Computed values

Compound  Symmetry  System  Functional  Remark  Result
Ho2CF2  P-3m1  -  r2SCAN shifted to the HSE06 gap  -  n_o(589 nm) 3.35; n_c(589 nm) 2.50
C2 La5 Sn2  Pbam  -  r2SCAN  -  tin electric field gradient (V_zz) -8.11 ×10²¹ V/m²; EFG asymmetry (Sn) 0.62; carbon electric field gradient (V_zz) -3.85 ×10²¹ V/m²; EFG asymmetry (C) 0.22
Ba1 Cu1 Er1 S3  Cmcm  hole carriers  r2SCAN + spin-orbit coupling  -  highest power factor normalised by the relaxation time at room temperature with a Seebeck coefficient of magnitude no less than 100 microvolts per K 7.2 ×10¹⁰ W/(m K² s)
Nb3Mo3PbGe  R3  +3% uniaxial strain along [0001]  HSE06  -  volume per atom 17.0 A^3/atom
RbKSiSeS2  C2/m  -  HSE06  -  computed min. direct gap 3.60 eV; computed fundamental gap including spin–orbit effects 3.52 eV
Au3 Ba7 Sr1  Cm  -  r2SCAN+rVV10  -  E_exf 33.8 meV/Å²; layer exfoliation energy (ΔE_exf) 228 meV/atom; interlayer binding energy for an energetically more favourable stacking 34.8 meV/Å²; monolayer density of states at the Fermi level 0.94 per eV per atom; monolayer work function 2.47 eV
Ba2InGaO5  Imma  O vacancy, site 8g at 0.25 0.01 0.25, in the growth that favours it most  r2SCAN with HSE06 band edges  further charges may be stable  defect formation energy E^f for a mid-gap Fermi level 0.11 eV
O2 Te4 V3  C2/m  -  r2SCAN+rVV10  -  computed monolayer energy gap 0.00 eV